DFT results

1. Ti4Ge7TcF32 in Pm: r²SCAN+rVV10 cell volume V 632.3 Å³, number of formula units Z 1, volume per atom 14.37 Å³
2. MgHg₃O₄ in Cmmm, no. 65: SevenNet-l3i5 (machine-learned potential) cell volume V 223.4 Å³, number of formula units Z 2
3. HgZn₄S₂Te₃ in Cm, no. 8: Stillinger-Weber (force field) cell volume V 515.3 Å³, number of formula units Z 2, volume per atom 25.76 Å³
4. millerite (NiS): DFT (PBEsol) cell volume V (hexagonal axes, Z = 9) 237.2 Å³
5. Zn₃Al in Pmmm, no. 47: r2SCAN meta-GGA cell volume V 59.44 Å³, number of formula units Z 1, volume per atom 14.86 Å³
6. W₂MoSe₂S₄ in P3m1, no. 156: r²SCAN+rVV10 cell volume V 175.4 Å³, number of formula units Z 1
7. TaGeSi in Fdd2, no. 43: optB88-vdW cell volume V (24 atoms) 383.3 Å³
8. Cu3Ga2 in P-3m1: PET-MAD-S 1.6 (machine-learned potential) cell volume V (Z = 1) 69.94 Å³, volume per atom 13.99 Å³
9. PdPtAu₇ in P-31m, no. 162: PET-OMat-S (machine-learned potential) cell volume V (18 atoms) 311.6 Å³
10. Ca2IrH5 in I4mm: HSE12s cell volume V (Z = 2) 188.5 Å³
11. SnAs2Se4 in Cmcm: r2SCAN meta-GGA cell volume V (Z = 4) 692.2 Å³
12. CdGe5Te6 in Cm: r²SCAN+rVV10 cell volume V (Z = 2) 655.2 Å³
13. SrCdBiSb in I4/mmm: r²SCAN+rVV10 cell volume V 484.2 Å³, number of atoms in the cell 16, volume per atom 30.26 Å³
14. Er₃NiPd in R3, no. 146: r2SCAN meta-GGA cell volume V (hexagonal axes, 45 atoms) 1005 Å³
15. Ra₂OsH₆ in Fm-3m, no. 225: r2SCAN meta-GGA cell volume V 567.7 Å³, number of formula units Z 4
16. CsAuTe in Pmma, no. 51: DFT (PBEsol) cell volume V (6 atoms) 230.5 Å³
17. ZrNi2Si2 in Fmmm: SCAN cell volume V 268.1 Å³, number of formula units Z 4, volume per atom 13.40 Å³
18. MgHfSiO₅ in C2/c, no. 15: DFT (PBEsol) cell volume V 408.9 Å³, number of atoms in the cell 32
19. Bi6FeNb3O18 in P1: r²SCAN+U cell volume V (28 atoms) 383.9 Å³
20. HfTiSi₂ in Pmc2₁, no. 26: SevenNet-0 (machine-learned potential) cell volume V 129.6 Å³, number of formula units Z 2, volume per atom 16.20 Å³
21. MgPbBi₂ in P4/mmm, no. 123: DFT (PBEsol) cell volume V (Z = 1) 113.1 Å³
22. K₂Ni(NO₃)₄ in Cc, no. 9: r²SCAN+rVV10 cell volume V (Z = 4) 1013 Å³
23. ScCuSn in P6₃mc, no. 186: r2SCAN meta-GGA cell volume V 114.5 Å³, number of formula units Z 2
24. Li₁₂TaBi₃O₁₆ in R3m, no. 160: HSE06 hybrid DFT cell volume V (hexagonal axes, Z = 3) 954.8 Å³, volume per atom 9.946 Å³
25. K₂AgCoF₆ in R-3, no. 148: r²SCAN+rVV10 cell volume V (hexagonal axes) 424.2 Å³, number of formula units Z 3, volume per atom 14.14 Å³
26. α-AlPO₄: DFT-LDA cell volume V (Z = 3) 219.2 Å³, volume per atom 12.18 Å³
27. skippenite (Bi₂Se₂Te): DFT-LDA cell volume V (hexagonal axes, Z = 3) 435.4 Å³
28. Cu2ZrTeSeS in C2/m: r2SCAN meta-GGA cell volume V (24 atoms) 517.2 Å³
29. RbK2Tl2In2I7 in I4/mmm: r2SCAN meta-GGA cell volume V (Z = 2) 1248 Å³, volume per atom 44.56 Å³
30. Nb₂WMo₂ in Fmm2, no. 42: DFT (PBE) cell volume V 334.0 Å³, number of formula units Z 4
31. Pd₂HfO₅ in P2/m, no. 10: r2SCAN meta-GGA cell volume V 188.8 Å³, number of atoms in the cell 16, volume per atom 11.80 Å³
32. MoI2 in Cmce: B3LYP (remark: it relaxed far from the starting structure) cell volume V (Z = 24) 3196 Å³